Calculated properties

RbK2YCl6 (rubidium potassium yttrium chloride) (R3)
functional: r2SCAN+rVV10
electron mass (in the ab plane): 12 m_e
electron mass (along c): 12 m_e

BiCr(PO4)2 (P-3m1)
functional: r2SCAN+U
electron mass (in the ab plane): 2.6 m_e
electron mass (along c): 7.3 m_e

Sr(XeF2)3(PF6)2 (C2/m)
functional: r2SCAN+rVV10
electron mass (at 8° from a): 2.7 m_e
electron mass (along b): 4.8 m_e
electron mass (at 8° from the normal to the ab plane): 5.3 m_e

KRh(SO4)2 (C2/m)
functional: r2SCAN meta-GGA
electron mass (along b): 0.75 m_e
electron mass (at 5° from a): 11 m_e

Bi3O4F (C2)
functional: r2SCAN meta-GGA
electron mass (at 24° from c): 0.45 m_e
electron mass (along b): 0.60 m_e
electron mass (at 15° from [101]): 2.2 m_e

Rb2AgAuBr6 (rubidium silver gold bromide) (I4/mmm)
functional: r2SCAN+rVV10
electron mass (in the ab plane): 0.21 m_e

Mg2CdBr6·12H2O (R-3)
functional: r2SCAN+rVV10
electron mass (in the ab plane): 0.55 m_e
electron mass (along c): 0.51 m_e

NiNb3(PO4)6 (P1)
functional: r2SCAN+U
electron mass (at 5° from c): 1.4 m_e
electron mass (at 5° from a): 1.8 m_e